Simulation summary

Crystal, Symmetry, Functional, Remark, Result
RbVO2(HPO4), Pbca, r2SCAN shifted to the HSE06 gap, -, refractive index na at 589 nm 1.94; refractive index at 589 nm for light polarized along b 1.81; refractive index along the c axis at 589 nm 1.74
EuNi5, P6/mmm, r²SCAN, -, interband contribution to ε2 at 3 eV 11; interband contribution to ε2 at 5 eV 5.5
thorium nitride chloride, P4/nmm, r²SCAN, -, magnetization M 0.0 μB per atom
MnNiRuSn, F-43m, r²SCAN, -, CIELAB lightness 75; a* 0.00; CIELAB yellow-blue coordinate b* 4; C* (CIELAB color) 4
Hf5Ru6Zn, Immm, r²SCAN, -, volume 16 Å^3/atom
CaSc2PdPt, Cmcm, PET-MAD-S 1.6 (machine-learned potential), -, volume 23 Å^3/atom
ScZr3In, Cmcm, r²SCAN, -, K0 84 GPa
Ag2GeSe2S, Cmc21, r2SCAN+rVV10 and r2SCAN, signs depend on the cell's orientation, d15 -14.2 pC/N; d24 -9.7 pC/N; d31 -1.6 pC/N; d32 -2.5 pC/N; d33 1.0 pC/N
Mg4CoSn, Immm, r2SCAN+SOC, -, Co orbital moment for magnetization along the b axis 0.066 Bohr magnetons; local orbital moment on Co for spin quantisation along the c axis 0.068 Bohr magnetons
YPt2Ge, Cmcm, r²SCAN, -, K0 157 GPa
NaMgBeF5, C2/c, r²SCAN, -, volume 11 Å^3/atom
ZnMn2Se4, Fd-3m, r²SCAN, -, Zn 3d partial density of states at the Fermi level per eV per Zn atom 0.015; Mn 3d partial density of states at the Fermi level per eV per Mn atom 0.36; Se 4p partial density of states at the Fermi level per eV per Se atom 0.46